| Formula | Symmetry | Functional | Remark | Net moment [μB/atom] |
|---|---|---|---|---|
| CsHf12C3N12 | C2/m | PBEsol | - | 0.00 |
| LiEu(SO4)2 | P-4n2 | r2SCAN | - | 0.50 |
| MgNi2SbO6 | R3 | r2SCAN+U | - | 0.30 |
| Cs3CaNp2O9 (cesium calcium neptunium oxide) | P-3m1 | r2SCAN | - | 0.00 |
| AgMn2Cl8 (silver manganese chloride) | P-1 | r2SCAN+U+rVV10 | - | 0.00 |
| Rb2TlNpCl6 | P21/c | r2SCAN+U | - | 0.40 |
| NiTe2 | Fd-3m | r2SCAN+rVV10 | - | 0.00 |
| Cs2LaGdS4 | P-3m1 | r2SCAN+rVV10 | - | 0.00 |
| TeSe5 | C2 | r2SCAN+rVV10 | - | 0.00 |
| MnPd2O6 | P-31m | PBEsol | - | 0.33 |
| Mn4SnC2As | P-6m2 | HSE06 | not the ground state | 1.89 |
| LaCeCd2As2O2 | P4mm | r2SCAN | - | 0.12 |